| crystal | space group | system | theory | result |
|---|---|---|---|---|
| orthorhombic V2MgO5 | No. 63 | +1.2% uniaxial strain along [001] | DFT (PBEsol) | magnetic moment 0.25 μB/atom |
| hexagonal GaMgGd | No. 189 | - | DFT (r2SCAN) | field gradient Vzz (Gd) 13.0 ×10²¹ V/m²; field gradient's asymmetry (Gd) 0.92; quadrupole coupling size (Gd) 400 MHz; highest NQR line (Gd) 226 MHz; field gradient Vzz (Mg) -0.39 ×10²¹ V/m²; field gradient's asymmetry (Mg) 0.65 |
| monoclinic GaPdLi4O6 | No. 5 | - | DFT (r2SCAN) | volume 8.8 Å³/atom |
| orthorhombic W4O14P | No. 19 | - | r2SCAN+U | magnetisation 0.043 T; spin polarisation at Fermi level 15 % |
| LiBO2 | I-42d | Cl on O's site | hybrid DFT (HSE06) | transition level above valence band (+1/-1) 6.85 eV; transition level below conduction band (+1/-1) 2.36 eV |
| monoclinic SnPdK | No. 12 | - | DFT (r2SCAN) | daylight through a 10 nm film 40 %; width of hyperbolic range 0.17 eV; mean interband ε2 from 800 to 2500 nm 16 |
| CsBiGeCl6 | P312 | - | r2SCAN+rVV10 | electron density of states mass 1.0 m_e; effective density of conduction states at 300 K 2.5e+19 per cm³; distance to the next conduction band 0.54 eV; hole mass 29 m_e; hole density of states mass 23 m_e; effective density of valence states at 300 K 2.7e+21 per cm³ |
| orthorhombic MoNb2Hf | No. 71 | - | DFT (r2SCAN) | lattice constant a 3.289 Å; lattice constant b 4.721 Å; lattice constant c 9.395 Å; density 10.48 g/cm³; mean distance to the nearest neighbour 2.768 Å |
| monoclinic Ni4TiZr2As4 | No. 6 | - | DFT (r2SCAN) | elastic constant (C46) -0.4 GPa |
| cubic TaN(100)/Te(10-10), fit 2 | - | - | r2SCAN+rVV10 | shortest distance across 2.88 Å; interface dipole -0.607 eV |
| tetragonal Al2Pd5Y | No. 139 | - | DFT (r2SCAN) | bulk modulus 148 GPa |
| D024 Pd3Hf | No. 194 | - | HSE06 + spin-orbit coupling | undoped Seebeck coefficient (a, 300 K) 5 μV/K; undoped Seebeck coefficient (a, 600 K) 10 μV/K; undoped Seebeck coefficient (a, 900 K) 15 μV/K; undoped Seebeck coefficient (c, 300 K) -4 μV/K; undoped Seebeck coefficient (c, 600 K) -6 μV/K; undoped Seebeck coefficient (c, 900 K) -7 μV/K |
| monoclinic Ga2Na2SSe3 | No. 5 | - | hybrid DFT (HSE06) | lowest optical phonon at the zone centre (negative if imaginary) 62.95 cm⁻¹ |
| tetragonal ZnSr2H6 | No. 139 | - | hybrid DFT (HSE06) | theoretical smallest direct gap 3.656 eV |
| LaMg2Ag3 | P4/mmm | - | DFT (r2SCAN) | states at the Fermi level per eV per atom of its element (La 5d) 1.36; states at the Fermi level per eV per atom of its element (La 4f) 0.15; states at the Fermi level per eV per atom of its element (Ag 4d) 0.039 |
| tetragonal CuUBa2O6 | No. 87 | - | DFT (r2SCAN) | largest spin moment on one atom 0.646 μB |